First-principles data

NiSc3 [Pnma] / r2SCAN / shear modulus of elasticity: 26 GPa / E: 70 GPa
CaSr5As4 [Immm] / r²SCAN+rVV10 / shear modulus of elasticity: 16.6 GPa / E: 43.2 GPa / transverse contraction ratio: 0.30 / density: 3.70 g cm⁻³ / bulk modulus under hydrostatic loading: 36.0 GPa / universal anisotropy index (5G_V/G_R + K_V/K_R − 6): 0.89
Fe6ZrGe6 [P6/mmm] / r2SCAN / shear modulus of elasticity: 89 GPa / E: 222 GPa
Fr2LiIrC6N6 [Fm-3m] / r2SCAN / shear modulus of elasticity: 7.1 GPa / E: 19.6 GPa / transverse contraction ratio: 0.38 / density: 4.29 g cm⁻³ / bulk modulus under hydrostatic loading: 27.8 GPa / universal anisotropy index (5G_V/G_R + K_V/K_R − 6): 3.3
ZnPdEu [Pnma] / r2SCAN / shear modulus of elasticity: 22.7 GPa / E: 61.4 GPa / transverse contraction ratio: 0.35 / density: 8.55 g cm⁻³ / bulk modulus under hydrostatic loading: 68.0 GPa / universal anisotropy index (5G_V/G_R + K_V/K_R − 6): 0.74
ZnPtIrCa2 [Imm2] / r2SCAN / shear modulus of elasticity: 39.6 GPa / E: 104 GPa / transverse contraction ratio: 0.31 / density: 8.64 g cm⁻³ / bulk modulus under hydrostatic loading: 90.0 GPa / universal anisotropy index (5G_V/G_R + K_V/K_R − 6): 0.45
V2MoCr8 [C2/m] / r2SCAN / shear modulus of elasticity: 97.2 GPa / E: 229 GPa / transverse contraction ratio: 0.18 / density: 7.02 g cm⁻³ / bulk modulus under hydrostatic loading: 119 GPa / universal anisotropy index (5G_V/G_R + K_V/K_R − 6): 0.32
V2CeSrO8 [I-4m2] / r2SCAN / shear modulus of elasticity: 38.0 GPa / E: 102 GPa / transverse contraction ratio: 0.35 / density: 4.39 g cm⁻³ / bulk modulus under hydrostatic loading: 110 GPa / universal anisotropy index (5G_V/G_R + K_V/K_R − 6): 4.9
antiperovskite Ca3GeN / r2SCAN / shear modulus of elasticity: 42.6 GPa / E: 103 GPa / transverse contraction ratio: 0.22 / density: 3.12 g cm⁻³ / bulk modulus under hydrostatic loading: 60.5 GPa / universal anisotropy index (5G_V/G_R + K_V/K_R − 6): 0.03
rock-salt SrO [Fm-3m] / r2SCAN / shear modulus of elasticity: 59.9 GPa / E: 148 GPa / transverse contraction ratio: 0.24 / density: 5.01 g cm⁻³ / bulk modulus under hydrostatic loading: 93.8 GPa / universal anisotropy index (5G_V/G_R + K_V/K_R − 6): 0.04 [measured: shear modulus = 59.1 GPa (rock salt, single crystal, 298 K, Hill average from single-crystal constants, ultrasonic pulse), Young's modulus = 143 GPa (cubic, polycrystal, 293 K, isotropic average from single-crystal data), Poisson's ratio = 0.21 (cubic, 293 K, polycrystal average from single-crystal data), density = 5.04 g/cm³, bulk modulus = 91.2 GPa (adiabatic)]
In4Au3Sr2 [P-62m] / r2SCAN / shear modulus of elasticity: 22 GPa / E: 59 GPa
Fe3ZrGe2 [P6_3/mmc] / r2SCAN / shear modulus of elasticity: 59.1 GPa / E: 155 GPa / transverse contraction ratio: 0.31 / density: 7.66 g cm⁻³ / bulk modulus under hydrostatic loading: 132 GPa / universal anisotropy index (5G_V/G_R + K_V/K_R − 6): 0.84